{"compound": "CsNi₂F₆", "space_group": "Fd3̄m", "method": "r2SCAN+U", "vibrational entropy (50 K) [J/(mol K)]": 31.5, "vibrational entropy (100 K) [J/(mol K)]": 82.8, "vibrational entropy (200 K) [J/(mol K)]": 177.3, "vibrational entropy (298 K) [J/(mol K)]": 250.2, "vibrational entropy (600 K) [J/(mol K)]": 396.0, "vibrational entropy (1000 K) [J/(mol K)]": 507.6}
{"compound": "Y₂NiMnO₆", "space_group": "P2₁/c", "method": "r2SCAN+U", "vibrational entropy (50 K) [J/(mol K)]": 7, "vibrational entropy (100 K) [J/(mol K)]": 36, "vibrational entropy (200 K) [J/(mol K)]": 110, "vibrational entropy (298 K) [J/(mol K)]": 179, "vibrational entropy (600 K) [J/(mol K)]": 330, "vibrational entropy (1000 K) [J/(mol K)]": 451}
{"compound": "Gd3BiO7", "space_group": "Cmcm", "method": "r²SCAN", "vibrational entropy (50 K) [J/(mol K)]": 23, "vibrational entropy (100 K) [J/(mol K)]": 76, "vibrational entropy (200 K) [J/(mol K)]": 179, "vibrational entropy (298 K) [J/(mol K)]": 262, "vibrational entropy (600 K) [J/(mol K)]": 433, "vibrational entropy (1000 K) [J/(mol K)]": 569}
{"compound": "Ba₂Si₃O₈", "space_group": "P2₁", "method": "r²SCAN", "vibrational entropy (50 K) [J/(mol K)]": 27, "vibrational entropy (100 K) [J/(mol K)]": 81, "vibrational entropy (200 K) [J/(mol K)]": 178, "vibrational entropy (298 K) [J/(mol K)]": 256, "vibrational entropy (600 K) [J/(mol K)]": 436, "vibrational entropy (1000 K) [J/(mol K)]": 586, "experiment": "Ba2Si3O8 (P21/c): standard entropy = 61.7 cal/(mol K) (298 K)"}
{"compound": "MgNb₂O₆", "space_group": "P2₁/c", "method": "r²SCAN", "vibrational entropy (50 K) [J/(mol K)]": 7.2, "vibrational entropy (100 K) [J/(mol K)]": 30.6, "vibrational entropy (200 K) [J/(mol K)]": 93.6, "vibrational entropy (298 K) [J/(mol K)]": 151.2, "vibrational entropy (600 K) [J/(mol K)]": 283.5, "vibrational entropy (1000 K) [J/(mol K)]": 391.5}
{"compound": "Ba₂NiUO₆", "space_group": "Fm3̄m", "method": "r2SCAN+U", "vibrational entropy (50 K) [J/(mol K)]": 24, "vibrational entropy (100 K) [J/(mol K)]": 80, "vibrational entropy (200 K) [J/(mol K)]": 183, "vibrational entropy (298 K) [J/(mol K)]": 262, "vibrational entropy (600 K) [J/(mol K)]": 421, "vibrational entropy (1000 K) [J/(mol K)]": 544}
{"compound": "NbVO4", "space_group": "C2/m", "method": "r2SCAN+U", "vibrational entropy (50 K) [J/(mol K)]": 3.6, "vibrational entropy (100 K) [J/(mol K)]": 19.8, "vibrational entropy (200 K) [J/(mol K)]": 63.0, "vibrational entropy (298 K) [J/(mol K)]": 103.2, "vibrational entropy (600 K) [J/(mol K)]": 191.4, "vibrational entropy (1000 K) [J/(mol K)]": 263.4}
{"compound": "Ca₂AuBi", "space_group": "Fm3̄m", "method": "r2SCAN+rVV10", "vibrational entropy (50 K) [J/(mol K)]": 48.4, "vibrational entropy (100 K) [J/(mol K)]": 96.0, "vibrational entropy (200 K) [J/(mol K)]": 157.6, "vibrational entropy (298 K) [J/(mol K)]": 196.0, "vibrational entropy (600 K) [J/(mol K)]": 264.8, "vibrational entropy (1000 K) [J/(mol K)]": 315.6}